{"compound": "CsPbTa6Cl18", "space_group": "P-31c, No. 163", "method": "r2SCAN", "Cs-site Vzz [×10²¹ V/m²]": 3.80, "asymmetry parameter η of the Cs EFG tensor": 0.00, "Cs quadrupolar coupling magnitude [MHz]": 0.316, "highest Cs NQR frequency [MHz]": 0.068, "Pb-site Vzz [×10²¹ V/m²]": -0.107, "asymmetry parameter η of the Pb EFG tensor": 0.00}
{"compound": "Mn2BeB2", "space_group": "Cmmm, No. 65", "method": "r2SCAN", "net magnetization [Bohr magnetons per atom]": 0.0}
{"compound": "AgZnAl", "space_group": "Imm2, No. 44", "method": "r2SCAN", "heat of formation [eV atom⁻¹]": 0.0}
{"compound": "In2Se3", "space_group": "Cc, No. 9", "system": "electrons in the conduction band", "method": "r²SCAN+SOC", "Seebeck coefficient α for a doping density of 1e+18/cm³ at 300 K [uV/K]": -252, "Seebeck coefficient α for a doping density of 1e+19/cm³ at 300 K [uV/K]": -94, "Seebeck coefficient α for a doping density of 1e+20/cm³ at 300 K [uV/K]": -27}